With vdW-DF3-opt2, we obtain for rhombohedral Cs2O (cesium oxide) [R-3m] a unit cell volume (hexagonal axes, Z = 6) of 586.1 Å³.
Calculations on rhombohedral FeTiN2 (iron titanium nitride) [R-3m] with r2SCAN yield a unit cell volume (hexagonal axes) of 114.0 Å³, a number of formula units Z of 3 and a volume per atom of 9.500 Å³.
Calculations on monoclinic MgZnSi2Sb2As2 [C2] with PBEsol+U yield a unit cell volume of 404.5 Å³, a number of formula units Z of 2 and a volume per atom of 25.28 Å³.
Calculations on monoclinic LiCa7Mg16F48 (lithium calcium magnesium fluoride) [P2] with r2SCAN0 yield a unit cell volume (Z = 1) of 916.6 Å³ and a volume per atom of 12.73 Å³.